{"formula": "PtPd2Si4", "sg": "R-3m", "case": "at 3 GPa", "xc": "PBEsol", "volume [Å³/atom]": 15.4}
{"formula": "Hf3Ta2InGaSi", "sg": "P21/m", "xc": "r2SCAN", "volume [Å³/atom]": 18.8}
{"formula": "Pt3Pd6TlCd2", "sg": "C2/m", "xc": "MACE-MPA-0 (machine-learned potential)", "volume [Å³/atom]": 16.8}
{"formula": "Ba3Y", "sg": "Fm-3m", "xc": "PBEsol", "volume [Å³/atom]": 47.5}
{"formula": "Cu5Ge2", "sg": "R3m", "xc": "r2SCAN", "volume [Å³/atom]": 13.3}
{"formula": "Li9Al4Sn5", "sg": "P-3m1", "xc": "r2SCAN", "volume [Å³/atom]": 19.3}
{"formula": "MgZr4In5", "sg": "P4/mmm", "xc": "r2SCAN", "volume [Å³/atom]": 22.0}
{"formula": "TiNiAl", "sg": "P63/mmc", "xc": "r²SCAN+rVV10", "volume [Å³/atom]": 13.6}